Calculated properties

[r²SCAN] In12PtSc4 (#229): energy above hull (E_hull) = 97 meV atom⁻¹, atomisation energy per atom = 3.35 eV/atom, total density of states (TDOS) at EF = 0.29 per eV per atom, bare Sommerfeld coefficient = 11.4 mJ/(mol K²), volumetric mass density = 7.51 g cm⁻³, SOC-corrected formation energy = -0.374 eV/atom
[r²SCAN] AuNZr3 (#221): energy above hull (E_hull) = 79 meV atom⁻¹, atomisation energy per atom = 6.13 eV/atom, total density of states (TDOS) at EF = 0.56 per eV per atom, bare Sommerfeld coefficient = 6.65 mJ/(mol K²), volumetric mass density = 9.16 g cm⁻³, SOC-corrected formation energy = -1.089 eV/atom